I-42d CuInS2(103) on I-42d CuAlS2(103)
functional: r2SCAN+rVV10 with dielectric-dependent hybrid r2SCAN band edges
remark: not checked against measurements
valence offset (film less substrate): 0.53 eV
conduction offset (film less substrate): -1.75 eV